Crystal, Symmetry, Theory, Result
NbPb2K3S6, C2/m, r²SCAN+rVV10, unit cell volume (24 atoms) 612.7 Å³; volume per atom 25.53 Å³
CuPt2Co, Pmmm, LDA, cell volume V 51.34 Å³; number of atoms in the cell 4
NiPtCaSi2, I-4m2, PET-OMat-S (machine-learned potential), unit cell volume (Z = 2) 165.3 Å³
Mn4V3Si, R-3m, MACE-MPA-0 (machine-learned potential), "unit cell volume (hexagonal axes, Z = 3) 280.9 Å³"
rock-salt lead(II) sulfide, -, PET-MAD-S 1.6 (machine-learned potential), unit-cell volume (Z = 4) 214.2 Å³
AgFrS, Cmcm, r2SCAN, unit cell volume 427.8 Å³; number of atoms in the cell 12
TcCs2Br6, Fm-3m, r²SCAN+rVV10, unit cell volume 1201 Å³; number of formula units Z 4
CoNiCu8, P2/m, SevenNet-l3i5 (machine-learned potential), cell volume V (Z = 1) 115.9 Å³
Zn4HgS3Se2, R3m, PET-OMAD-S (machine-learned potential), volume of the conventional unit cell (hexagonal axes) 646.3 Å³; number of atoms in the cell 30
PbCdO3, R-3, r2SCAN, volume of the conventional unit cell (hexagonal axes) 420.0 Å³; number of atoms in the cell 30; volume per atom 14.00 Å³
Y3Ge3Si2, P-62m, r2SCAN, unit cell volume 166.8 Å³; number of formula units Z 1
ZrTi2C3, Immm, PBEsol, cell volume (Z = 2) 130.7 Å³